Calculated properties

* Ga6P5As (C2): PET-OMAD-S (machine-learned potential) unit cell volume (Z = 2) 492.2 Å³
* Y$_{8}$BTe$_{4}$S$_{3}$ (R-3m): r²SCAN+rVV10 cell volume V (hexagonal axes) 1183 Å³, number of atoms in the cell 48
* MgNi(OH)6 (P1): r²SCAN+U+rVV10 unit-cell volume (14 atoms) 95.76 Å³, volume per atom 6.840 Å³
* SrZn$_{2}$PtGe (I4mm): r²SCAN+SOC volume of the unit cell (Z = 2) 198.3 Å³
* NaBaAsO$_{4}$ (P3m1): r2SCAN unit cell volume 213.1 Å³, number of formula units Z 2, volume per atom 15.22 Å³
* MgMoF6 (R-3): r²SCAN+U volume of the unit cell (hexagonal axes, Z = 3) 318.5 Å³, volume per atom 13.27 Å³
* NaHf2Ta2Al13Si (P4/nmm): r2SCAN cell volume 638.0 Å³, number of formula units Z 2
* Mo$_{2}$Br$_{3}$Cl$_{3}$ (Amm2): r²SCAN+U+rVV10 volume of the conventional unit cell 445.8 Å³, number of atoms in the cell 16, volume per atom 27.86 Å³
* Ca$_{5}$Ge$_{3}$O (I4/mcm): r2SCAN conventional cell volume (36 atoms) 880.6 Å³, volume per atom 24.46 Å³
* Sn$_{3}$Ge$_{5}$ (Pmm2): r2SCAN cell volume 218.2 Å³, number of formula units Z 1
* B1 CsBr: r2SCAN unit cell volume (Z = 4) 391.7 Å³
* Zn$_{3}$Ga$_{2}$Sn$_{2}$SiN$_{8}$ (Pc): r2SCAN cell volume V 386.2 Å³, number of formula units Z 2